Q: What does r²SCAN give for PTO (PbTiO3) (P2_1/m, no. 11)?
A: The C_V,m at 50 K is 26.0 J/(mol K), the C_V,m at 100 K is 50.0 J/(mol K), the C_V,m at 200 K is 82.0 J/(mol K), the C_V,m at 298 K is 98.5 J/(mol K), the C_V,m at 600 K is 116.5 J/(mol K) and the C_V,m at 1000 K is 121.5 J/(mol K).
Measurements on PbTiO3 (P4mm) find a heat capacity of 104.4 J/(mol K) (298 K).

Q: What does r²SCAN give for amorphous Al75W25 (remark: a learned potential made the glass; some cells are partly ordered)?
A: The DOS(E_F) is 0.34 per eV per atom and the Sommerfeld parameter γ without mass enhancement is 0.96 ×10⁻⁴ k_B/K per atom.

Task: estimate the PBEsol+DMFT result for LaMnAl4 (Pmma).
Answer: Sommerfeld constant 51.852 mJ/(mol K²)

Task: estimate the r²SCAN result for the AuSn phase.
Answer: volume change vs. the unreacted elements 2.07 %, Δ_fH -37.2 kJ/mol, energy above the convex hull of competing phases -12.4 kJ/mol, tensile modulus 65.2 GPa, bulk elastic modulus 85 GPa and shear modulus of elasticity 24 GPa

Task: estimate the r²SCAN result for K2Na2CeO4 (C2/m, no. 12).
Answer: S_vib at 50 K 16.2 J/(mol K), S_vib at 100 K 63.9 J/(mol K), S_vib at 200 K 160.2 J/(mol K), S_vib at 298 K 234.9 J/(mol K), S_vib at 600 K 381.6 J/(mol K) and S_vib at 1000 K 493.2 J/(mol K)

Task: estimate the r2SCAN+rVV10 result for RhBi2 (C2/m, no. 12).
Answer: energy above the ground-state hull 56 meV atom⁻¹, energy of cohesion 3.82 eV atom⁻¹, Fermi-level density of states 0.51 per eV per atom, γ_bare 3.57 mJ/(mol K²), D_calc 11.55 g cm⁻³ and SOC-corrected formation energy -0.124 eV atom⁻¹
Experiment gives RhBi2 (α, P21/c) a density of 11.94 g/cm³ (X-ray).

Q: What does PBEsol+DMFT give for HfZrNi2Si4 (P4mm, no. 99) (external pressure of 6 GPa)?
A: The Sommerfeld constant is 10.536 mJ/(mol K²).

Q: What does r²SCAN give for MgNi2Zn2 (P4/mbm, no. 127)?
A: The energy above the ground-state hull is 77 meV atom⁻¹, the energy of cohesion is 2.97 eV atom⁻¹, the Fermi-level density of states is 0.33 per eV per atom, the γ_bare is 3.85 mJ/(mol K²) and the D_calc is 6.87 g cm⁻³.

Q: What does r²SCAN give for V3C (Cmcm, no. 63)?
A: The energy above the ground-state hull is 29 meV atom⁻¹, the energy of cohesion is 5.81 eV atom⁻¹, the Fermi-level density of states is 0.46 per eV per atom, the γ_bare is 4.32 mJ/(mol K²) and the D_calc is 6.38 g cm⁻³.

Q: What does r²SCAN give for ScRe2O6 (P2_1/c, no. 14)?
A: The energy above the ground-state hull is 4 meV atom⁻¹, the energy of cohesion is 6.30 eV atom⁻¹, the Fermi-level density of states is 0.33 per eV per atom, the γ_bare is 7.02 mJ/(mol K²), the D_calc is 8.51 g cm⁻³ and the SOC-corrected formation energy is -2.271 eV atom⁻¹.

Q: What does r2SCAN+rVV10 give for MnAl2Te4 (I-42m)?
A: The S_vib at 50 K is 46.9 J/(mol K), the S_vib at 100 K is 110.6 J/(mol K), the S_vib at 200 K is 204.4 J/(mol K), the S_vib at 298 K is 268.1 J/(mol K), the S_vib at 600 K is 385.7 J/(mol K) and the S_vib at 1000 K is 473.9 J/(mol K).

Task: estimate the r²SCAN result for TmFe6Sn6 (P6/mmm, no. 191).
Answer: energy above the ground-state hull 61 meV atom⁻¹, Fermi-level density of states 0.42 per eV per atom, γ_bare 12.9 mJ/(mol K²), D_calc 8.94 g cm⁻³, total moment (4f moments not included) 0.00 μB per formula unit and SOC-corrected formation energy -0.069 eV atom⁻¹

Q: What does r2SCAN+rVV10, harmonic, at constant volume give for AuSb (Fm-3m)?
A: The harmonic phonon specific heat C_ph at 298 K using the r2SCAN functional is 49.0 J/(mol K).

Q: What does r2SCAN+rVV10 give for La2MgSb2 (P4/mbm, no. 127)?
A: The energy above the ground-state hull is 110 meV atom⁻¹, the energy of cohesion is 4.28 eV atom⁻¹, the Fermi-level density of states is 0.14 per eV per atom, the γ_bare is 1.60 mJ/(mol K²), the D_calc is 6.00 g cm⁻³ and the SOC-corrected formation energy is -1.108 eV atom⁻¹.

Task: estimate the r²SCAN result for Zr2Rh5As (Pbam).
Answer: energy above the ground-state hull 0.0 meV atom⁻¹, energy of cohesion 6.06 eV atom⁻¹, Fermi-level density of states 0.05 per eV per atom, γ_bare 0.88 mJ/(mol K²) and D_calc 10.46 g cm⁻³

Task: estimate the r2SCAN+rVV10 result for K5AuO2I2 (Pbam, no. 55).
Answer: C_V,m at 50 K 109 J/(mol K), C_V,m at 100 K 179 J/(mol K), C_V,m at 200 K 221 J/(mol K), C_V,m at 298 K 234 J/(mol K), C_V,m at 600 K 245 J/(mol K) and C_V,m at 1000 K 248 J/(mol K)

Task: estimate the PBEsol+DMFT result for LaMnSi3 (Fmm2, no. 42).
Answer: Sommerfeld constant 6.765 mJ/(mol K²)

Task: estimate the r2SCAN+U+rVV10 result for rubidium cobalt trichloride (RbCoCl3) (P6_3/mmc, no. 194).
Answer: S_vib at 50 K 30.5 J/(mol K), S_vib at 100 K 77.5 J/(mol K), S_vib at 200 K 148.0 J/(mol K), S_vib at 298 K 194.5 J/(mol K), S_vib at 600 K 279.5 J/(mol K) and S_vib at 1000 K 342.5 J/(mol K)

Task: estimate the r²SCAN result for BaYMg4 (F-43m, no. 216).
Answer: energy above the ground-state hull 53 meV atom⁻¹, energy of cohesion 2.22 eV atom⁻¹, Fermi-level density of states 0.66 per eV per atom, γ_bare 9.36 mJ/(mol K²) and D_calc 3.04 g cm⁻³

Task: estimate the PBEsol+DMFT result for Ta2ZrTiN4 (Cmmm, no. 65).
Answer: Sommerfeld constant 7.624 mJ/(mol K²)

Q: What does r²SCAN give for BaAu5Sn2 (Immm)?
A: The energy above the ground-state hull is 25 meV atom⁻¹, the energy of cohesion is 3.61 eV atom⁻¹, the Fermi-level density of states is 0.36 per eV per atom, the γ_bare is 6.80 mJ/(mol K²), the D_calc is 11.99 g cm⁻³ and the SOC-corrected formation energy is -0.395 eV atom⁻¹.

Task: estimate the r2SCAN+rVV10 result for non-crystalline As45S20Se35 (remark: a learned potential made the glass).
Answer: vibrational entropy S_vib at 300 K 4.70 k_B per atom and zero-point energy (ZPE) 30.1 meV atom⁻¹

Q: What does r²SCAN give for TiRhPtIn (I-4m2)?
A: The energy above the ground-state hull is 25 meV atom⁻¹, the energy of cohesion is 5.35 eV atom⁻¹, the Fermi-level density of states is 0.23 per eV per atom, the γ_bare is 2.12 mJ/(mol K²), the D_calc is 12.06 g cm⁻³ and the SOC-corrected formation energy is -0.785 eV atom⁻¹.

Q: What does PET-MAD, harmonic, at constant volume, on a structure that the potential relaxed and DFT didn't give for Ag3Sn6As (P2_1/m, no. 11)?
A: The MLIP harmonic C_V(298 K) is 242 J/(mol K).

Q: What does r²SCAN give for HfNbRu2 (P4/mmm, no. 123)?
A: The energy above the ground-state hull is 54 meV atom⁻¹, the energy of cohesion is 6.88 eV atom⁻¹, the Fermi-level density of states is 0.78 per eV per atom, the γ_bare is 7.36 mJ/(mol K²), the D_calc is 12.08 g cm⁻³ and the SOC-corrected formation energy is -0.538 eV atom⁻¹.

Task: estimate the r2SCAN, harmonic, at constant volume result for AgCuZnSnTe4 (I-4, no. 82).
Answer: harmonic phonon specific heat C_ph at 298 K using the r2SCAN functional 193.6 J/(mol K)

Task: estimate the r2SCAN, quasi-harmonic to first order, at constant pressure, with the electrons' part, if any result for ZrAgIn2 (P4/mmm, no. 123).
Answer: heat capacity at constant pressure at 300 K (r2SCAN) 100.4 J/(mol K)

Q: What does r2SCAN+rVV10 give for Ba4PI3 (Cmmm, no. 65)?
A: The energy above the ground-state hull is 1 meV atom⁻¹, the energy of cohesion is 3.76 eV atom⁻¹, the Fermi-level density of states is 0.40 per eV per atom, the γ_bare is 7.60 mJ/(mol K²), the D_calc is 4.93 g cm⁻³ and the SOC-corrected formation energy is -1.648 eV atom⁻¹.

Task: estimate the r²SCAN result for Sr2Pd3AgAl4 (P-4m2).
Answer: energy above the ground-state hull 62 meV atom⁻¹, energy of cohesion 3.94 eV atom⁻¹, Fermi-level density of states 0.52 per eV per atom, γ_bare 12.3 mJ/(mol K²) and D_calc 5.75 g cm⁻³

Task: estimate the PBEsol+DMFT result for Ir4Pt2Al3Co3 (I4/mmm, no. 139).
Answer: Sommerfeld constant 56.38 mJ/(mol K²)

Q: What does r²SCAN give for YSc3As4 (Cmmm, no. 65)?
A: The energy above the ground-state hull is 21 meV atom⁻¹, the energy of cohesion is 5.09 eV atom⁻¹, the Fermi-level density of states is 0.10 per eV per atom, the γ_bare is 2.00 mJ/(mol K²) and the D_calc is 5.04 g cm⁻³.

Task: estimate the r²SCAN result for AuGa2 with tin occupying 1 out of 14 gallium sites.
Answer: volume change vs. the unreacted elements 1.75 %, Δ_fH -0.211 eV/atom and energy above the convex hull of competing phases 0.0099 eV/atom